First-principles data

* orthorhombic platinum diantimonide [Pnnm]: r2SCAN total spin moment per formula unit 0.00 μB